Computed values

When Hf₃GeN₂ (P6₃/mmc) is calculated with r2SCAN, the highest phonon frequency is 538 cm-1, the mean phonon frequency is 260 cm-1, the Debye temperature of the mean phonon frequency is 500 K, the widest phonon gap is 223 cm-1, the zero point energy is 48.4 meV/atom and the isochoric specific heat at 298 K is 0.199 J/(g K).
We ran r2SCAN on TlMg2In2Cl7 (C2/m) and found that its r2SCAN gap without the coupling is 3.51 eV.
We ran r2SCAN on RhMnSi (Pnma) and found that its shear modulus is 77 GPa and its Young's modulus is 198 GPa.
We ran PET-OMAD-S+D3(BJ) (machine-learned potential) on PbBrI (R-3m) (+2% biaxial strain in the (0001) plane, other dimensions held) and found that its lowest optical phonon at the zone centre (negative if imaginary) is 17.03 cm⁻¹.
When the (010) Ca₃Si₂P₄ surface (P2₁/c) (Ca₂P termination above P) is calculated with r2SCAN, the outer atoms move out from slab middle (P) is 0.08 Å.
When Y4InCBi (Cmcm) is calculated with r2SCAN, the sunlight absorbed by an opaque piece is 55 %, the daylight through a 10 nm film is 37 %, the width of hyperbolic range is 0.00 eV and the mean interband ε2 from 800 to 2500 nm is 22.
We ran r²SCAN with spin–orbit coupling on holes in the valence band of La₂OTe₂ (Ibam) (remark: The undoped crystal's own electrons and holes change the coefficient by 10 μV/K or more up to 10¹⁸ per cm³ at 600 K and up to 10¹⁹ at 900 K, and the second set's often at heavier doping and lower temperature too. Those values, of which some even have their sign reversed, hang on the gap, and on giving electrons and holes the same relaxation time. r2SCAN usually makes a gap too narrow. HSE06 gives these bands a gap of 0.59 eV) and found that its highest power factor over relaxation time (with a coefficient of at least 100 microvolt per K, 600 K) is 8.6 ×10¹⁰ W/(m K² s).
We ran r²SCAN with spin–orbit coupling on holes in the valence band of Cu₂SiSe₃ (Cc) (remark: The undoped crystal's own electrons and holes change the coefficient by 10 μV/K or more up to 10¹⁸ per cm³ at 600 K and up to 10¹⁹ at 900 K, and the second set's often at heavier doping and lower temperature too. Those values, of which some even have their sign reversed, hang on the gap, and on giving electrons and holes the same relaxation time. r2SCAN usually makes a gap too narrow. HSE06 gives these bands a gap of 1.37 eV) and found that its highest power factor over relaxation time (300 K) is 15 ×10¹⁰ W/(m K² s), its highest power factor over relaxation time (600 K) is 36 ×10¹⁰ W/(m K² s) and its highest power factor over relaxation time (900 K) is 51 ×10¹⁰ W/(m K² s).
We ran r2SCAN on GaRuCa₂N (P4/mmm) and found that its states at the Fermi level is 0.27 per eV per atom.
We ran r²SCAN+rVV10 on TiSc₃Tl₃Se₈ (R-3m) and found that its volume is 26.4 Å³ per atom.
We ran r2SCAN on Cd₃Au₄Nb₂ (P-3m1) (lattice parameters set to Zr₂Au₄Cd₃ values) and found that its density of states within about 0.2 eV of the Fermi level is 0.581 states/eV per atom, its shear modulus (Hill average) is 26.01 GPa, its Young's modulus (Hill average) is 71.58 GPa, its elastic constant C11 is 172.7 GPa, its elastic constant C12 is 85.25 GPa and its elastic constant C13 is 67.01 GPa.
We ran r2SCAN on Tl2Sr(SeO4)2 (R-3m) and found that its hole mass (in the ab plane) is 4.8 m_e and its hole mass (along c) is 3.3 m_e.
When Sc2SbS (R-3m) is calculated with r2SCAN (remark: metallic, and in good metals electrons carry most of the heat), the electronic thermal conductivity by Wiedemann Franz at 300 K is 18 W/(m K), the bulk over shear modulus is 1.58, the longitudinal sound speed is 5.70 km/s, the transverse sound speed is 3.34 km/s, the mean sound speed is 3.71 km/s, the Debye temperature is 398 K and the minimum lattice thermal conductivity is 0.90 W/(m K).
We ran r2SCAN on BaBiO₅As (P-1) and found that its electrons per atom (filled shells, As 4s) is 0.5, its band centre from the valence band top (filled shells, As 4s) is -8.16 eV, its electrons per atom (filled shells, As 4p) is 1.2, its band centre from the valence band top (filled shells, As 4p) is -4.60 eV, its electrons per atom (filled shells, O 2p) is 5.1 and its band centre from the valence band top (filled shells, O 2p) is -2.22 eV.
We ran r²SCAN shifted to the HSE06 gap on Ag₂LaO₄ (C2/c) and found that its refractive index at 589 nm (at 20° from a) is 2.08, its refractive index at 589 nm (at 23° from c) is 2.36 and its refractive index at 589 nm (along b) is 2.80.
We ran r2SCAN on GaIr₂Zr₂ (C2/c) and found that its absorption of a small sphere in water (400 to 700 nm) is 12 μm²/μm³ and its absorption of a small sphere in water (700 to 1350 nm) is 4.9 μm²/μm³.